First-principles data

According to DFT (PBEsol), orthorhombic La$_2$CuAuZn$_4$Sn$_2$ (space group Amm2, orthorhombic) has a density of states within about 0.4 eV of the Fermi level of 0.416 states/eV per atom, a shear modulus (Hill average) of 33.22 GPa, a Young's modulus (Hill average) of 87.79 GPa, a highest zone-centre vibration of the computed cell of 239.7 cm⁻¹, a Poisson's ratio (Hill average) of 0.322 and a longitudinal speed of sound in a polycrystal of 3.893 km/s.

At the BLYP level, a neutral N interstitial in Sr3CaZn2 (space group P4/mmm) (24-atom cell) shows a density of states within about 0.4 eV of the Fermi level of 0.708 states/eV per atom.

According to r²SCAN+SOC, orthorhombic intermetallic CaPd$_3$Bi (space group Imma, orthorhombic) has a density of states within about 0.4 eV of the Fermi level of 0.441 states/eV per atom.

At the DFT (r2SCAN) level, tetragonal intermetallic Ni$_3$Sn (space group I4/mmm, tetragonal) shows a density of states within about 0.4 eV of the Fermi level of 0.904 states/eV per atom.

At the hybrid DFT (HSE06) level, the point defect Al$_\text{Mg}$ in orthorhombic intermetallic CaMgCu (space group Pbcm, orthorhombic) (sublattice concentration 1/8) shows a density of states within about 0.4 eV of the Fermi level of 0.408 states/eV per atom.

According to DFT (r2SCAN), orthorhombic manganese iron carbide Mn$_5$FeC$_2$ (space group Pmn2$_1$, orthorhombic) has a density of states within about 0.4 eV of the Fermi level of 1.118 states/eV per atom.

According to DFT (r2SCAN), a neutral Ti vacancy in Ti2C (space group Fd-3m) (24-atom cell) has a density of states within about 0.4 eV of the Fermi level of 0.647 states/eV per atom.

At the HSEsol level, a neutral Ge vacancy (site 3 of 4) in Sn7Ge4Si (space group P3m1) (36-atom cell) shows a density of states within about 0.4 eV of the Fermi level of 0.188 states/eV per atom.

At the DFT (LDA) level, trigonal tantalum niobium sulfide TaNbS$_4$ (space group P$\bar{3}$m1, trigonal) (+2% (0001) biaxial strain) shows a density of states within about 0.4 eV of the Fermi level of 0.721 states/eV per atom.

At the DFT (r2SCAN) level, tetragonal intermetallic LaLu$_2$Ag (space group P4mm, tetragonal) shows a density of states within about 0.4 eV of the Fermi level of 1.276 states/eV per atom and a highest zone-centre vibration of the computed cell of 113.1 cm⁻¹.

According to DFT (r2SCAN), tetragonal intermetallic FeCoSn$_2$ (space group P4/mmm, tetragonal) has a density of states within about 0.4 eV of the Fermi level of 0.700 states/eV per atom, a spin polarisation near the Fermi level of -46.57 % and a largest spin moment on one atom of 1.760 μB.

According to DFT (r2SCAN), tetragonal intermetallic ScTaAu$_8$ (space group P4/m, tetragonal) has a density of states within about 0.4 eV of the Fermi level of 0.349 states/eV per atom, a shear modulus (Hill average) of 42.98 GPa, a Young's modulus (Hill average) of 118.4 GPa, an energy of mixing from TaAu4 and ScAu4 in the I4/m structure of -24.99 meV/atom, a Poisson's ratio (Hill average) of 0.378 and a longitudinal speed of sound in a polycrystal of 3.574 km/s.

At the HISS level, a neutral Rh-on-Cu antisite in Rh3Cu (space group P-6m2) (36-atom cell) shows a density of states within about 0.4 eV of the Fermi level of 0.902 states/eV per atom.

At the DFT (r2SCAN) level, tetragonal intermetallic ZrPtIn$_5$ (space group P4/mmm, tetragonal) shows a density of states within about 0.4 eV of the Fermi level of 0.423 states/eV per atom.

According to r²SCAN+D3(BJ), the neutral point defect V$_\text{Ta}$ (site 1 of 2) in trigonal Ta$_2$W$_2$SSe$_7$ (space group P3m1, trigonal) (48 atoms per supercell) has a density of states within about 0.4 eV of the Fermi level of 0.301 states/eV per atom.

According to DFT (r2SCAN), orthorhombic platinum germanide PtGe$_2$ (space group Pnnm, orthorhombic) has a density of states within about 0.4 eV of the Fermi level of 0.361 states/eV per atom.